| Compound | Symmetry | Functional | Remark | Result |
|---|---|---|---|---|
| Ag₆AsPO₈ | R3 | HSE06 | doubtful | volume of the unit cell (hexagonal axes, Z = 3) 690.3 Å³ |
| TlRb₂CsSe₂ | P2₁/m | r²SCAN+rVV10 | - | volume of the unit cell (Z = 2) 439.2 Å³ |
| YCaPS | P4/mmm | r2SCAN | - | volume of the unit cell (4 atoms) 92.08 Å³ |
| CuRhSc₂ | Fm3̄m | PET-OMAD-S (machine-learned potential) | - | volume of the unit cell 261.3 Å³; number of formula units Z 4; volume per atom 16.33 Å³ |
| Mn₅Mo₃Zr₂Hf₂ | P6̄m2 | r2SCAN | - | volume of the unit cell (12 atoms) 203.8 Å³; volume per atom 16.98 Å³ |
| PbAu₃Ag | C2/c | PBEsol | - | volume of the unit cell (Z = 4) 378.5 Å³ |
| beta-Li₃AsO₄ | - | MACE-MPA-0 (machine-learned potential) | - | volume of the unit cell (Z = 2) 176.8 Å³ |
| MgPbSe2 | P4/mmm | SevenNet-0 (machine-learned potential) | - | volume of the unit cell 104.0 Å³; number of atoms in the cell 4; volume per atom 26.00 Å³ |